Simulation summary

## Ti8TaSi15O47N in P1
DFT-PBEsol results
net magnetic moment: 0.00 μB/formula unit

## CuMn5Br12 in C2/m
r2SCAN+U+rVV10 results
net magnetic moment: 0.00 μB/formula unit

## CsRuSe2 in C2/c
r2SCAN+rVV10 results
net magnetic moment: 0.00 μB/formula unit

## CsKCl in P4/nmm
r2SCAN+rVV10 results
net magnetic moment: 0.00 μB/formula unit

## Al2Mn3PdZr2 in P3m1
DFT-HSE06 results
remark: another spin order may be lower
net magnetic moment: 10.54 μB/formula unit

## AgPt2O2 in Imma
DFT-r2SCAN results
net magnetic moment: 0.00 μB/formula unit

## Ti2FeCaO6 in P4_2/nmc
r2SCAN+U results
remark: the magnetic order is undecided
net magnetic moment: 4.0 μB/formula unit

## ZnBa2S3 in Cmcm
HSEsol results
net magnetic moment: 0.00 μB/formula unit

## CuYLi2As2 in P3m1
DFT-PBE results
net magnetic moment: 0.00 μB/formula unit

## HfNiS2 in P-3m1
r2SCAN+rVV10 results
net magnetic moment: 0.00 μB/formula unit

## PtSi2O6 in P-1
r2SCAN+rVV10 results
net magnetic moment: 0.00 μB/formula unit

## Mn2B2Ga in Cmmm
DFT (LDA) results
net magnetic moment: 0.00 μB/formula unit

## Ca2O2F2 in P-3m1
r2SCAN+rVV10 results
net magnetic moment: 0.00 μB/formula unit

## Be2CuRh in P4/mmm
DFT-r2SCAN results
net magnetic moment: 0.00 μB/formula unit

## Np2AcCs3O9 in P-3m1
DFT-r2SCAN results
net magnetic moment: 0.00 μB/formula unit

## (H3O)4HfNbF12 in P-1
r2SCAN+rVV10 results
remark: the magnetic order is undecided
net magnetic moment: 1.00 μB/formula unit

## Mn2HfSr3O9 in P4mm
r2SCAN+rVV10 results
net magnetic moment: 0.00 μB/formula unit

## NiO (nickel(II) oxide) in I4/mmm
SCAN results
remark: not the ground state
net magnetic moment: 2.0 μB/formula unit

## Cu4BaO5 in C2/m
DFT-r2SCAN results
net magnetic moment: 0.00 μB/formula unit

## Zr2MgN3 in Immm
r2SCAN+rVV10 results
net magnetic moment: 0.00 μB/formula unit

## RbFeN2 in Fd-3m
DFT-r2SCAN results
net magnetic moment: 0.00 μB/formula unit

## K2TiO3 (potassium metatitanate) in Pna2_1
r2SCAN+rVV10 results
net magnetic moment: 0.00 μB/formula unit

## CuRuF6 in P-31c
r2SCAN+D3(BJ) results
remark: another spin order may be lower
net magnetic moment: 3.00 μB/formula unit

## Hf2ZnO5 in P2_1/c
DFT-r2SCAN results
net magnetic moment: 0.00 μB/formula unit

## Mo4GdSi2 in P4_2/mnm
PBE+U results
remark: another spin order may be lower
net magnetic moment: 7.2 μB/formula unit

## FeNi2 in Cmcm
DFT-r2SCAN results
net magnetic moment: 4.3 μB/formula unit

## Al2Cu3 in Cmcm
DFT-r2SCAN results
net magnetic moment: 0.00 μB/formula unit

## PF3 in P63mc
r2SCAN+D4 results
net magnetic moment: 0.00 μB/formula unit

## Fe4Ta3TiSb4 in P-43m
DFT-r2SCAN results
net magnetic moment: 0.00 μB/formula unit

## TiBrCl in Imma
DFT (LDA) results
remark: another spin order may be lower
net magnetic moment: 2.00 μB/formula unit

## TiVP2O8 in C2/m
r2SCAN+U results
net magnetic moment: 0.00 μB/formula unit

## Co2MgCa2Na2Si2 in I4mm
r2SCAN+rVV10 results
net magnetic moment: 0.00 μB/formula unit